## P3 Te1 Zr2 (space group #99)
r2SCAN results
unit cell volume (6 atoms): 116.3 Å³

## Mn1 O4 Ru2 (space group #141)
PBE+U results
unit cell volume: 313.6 Å³
number of formula units Z: 4
volume per atom: 11.20 Å³

## Ba4 O12 Sn2 Ti1 Zr1 (space group #139)
rigid-ion Morse (force field) results
unit cell volume: 555.3 Å³
number of formula units Z: 2

## C7H8O2 (space group P21/c)
r²SCAN+rVV10 results
unit cell volume (68 atoms): 563.0 Å³
volume per atom: 8.280 Å³

## Cu3 Ge5 Sr2 (space group #72)
r2SCAN results
unit cell volume (Z = 4): 760.4 Å³
volume per atom: 19.01 Å³

## RbOsCl6 (space group P4/nmm)
r²SCAN+rVV10 results
unit cell volume (16 atoms): 458.2 Å³
volume per atom: 28.64 Å³

## In1 Mo1 Nb1 O7 (space group #11)
r²SCAN+rVV10 results
unit cell volume (20 atoms): 267.4 Å³

## Ba1 Ga2 Te4 (space group #66)
PBEsol results
unit cell volume: 948.8 Å³
number of formula units Z: 4

## Mg1 O1 (space group #225)
r2SCAN results
unit cell volume: 73.83 Å³
number of atoms in the cell: 8
volume per atom: 9.229 Å³

## Al2 Ba1 O6 Zr1 (space group #2)
r2SCAN results
unit cell volume (Z = 2): 282.4 Å³
volume per atom: 14.12 Å³

## Ge1 Sn1 (space group #8)
HSE03 results
unit cell volume: 464.4 Å³
number of atoms in the cell: 16

## Ge1 V5 (space group #65)
MACE-MPA-0 (machine-learned potential) results
unit cell volume (12 atoms): 160.0 Å³

## Hf3ZrCo4Ni4In4 (space group P-43m)
HSE06 results
unit cell volume (16 atoms): 249.8 Å³
volume per atom: 15.61 Å³

## Rh4 Sc1 Zn8 (space group #139)
r2SCAN results
unit cell volume (Z = 2): 391.3 Å³

## RuNiCu3Al5 (space group P4mm)
BEEF-vdW results
unit cell volume: 132.7 Å³
number of atoms in the cell: 10

## Mg4MnO5 (space group I4/mmm)
rigid-ion Morse (force field) results
unit cell volume: 196.2 Å³
number of formula units Z: 2

## Ag1 Cl6 Li2 Rh1 (space group #146)
r2SCAN results
unit cell volume (hexagonal axes): 603.9 Å³
number of formula units Z: 3

## Cr1 Te5 (space group #65)
SevenNet-0 (machine-learned potential) results
unit cell volume (Z = 2): 369.4 Å³

## chalcopyrite CuInTe<sub>2</sub>
r²SCAN+rVV10 results
unit cell volume (Z = 4): 477.0 Å³
volume per atom: 29.81 Å³

## Ga5 In3 N8 (space group #6)
PBEsol results
unit cell volume (16 atoms): 204.6 Å³
volume per atom: 12.79 Å³

## Mg1 Na4 Se8 Si2 Zn1 (space group #38)
MACE-MPA-0 (machine-learned potential) results
unit cell volume: 887.4 Å³
number of formula units Z: 2

## L12 Pd<sub>3</sub>Cu
PBEsol results
unit cell volume: 55.23 Å³
number of formula units Z: 1

## Mn4 Nb1 Sc1 (space group #123)
PET-OMat-S (machine-learned potential) results
unit cell volume (Z = 1): 82.23 Å³
volume per atom: 13.70 Å³

## Ce9 Na16 O27 (space group #8)
r2SCAN results
unit cell volume (104 atoms): 1494 Å³
volume per atom: 14.37 Å³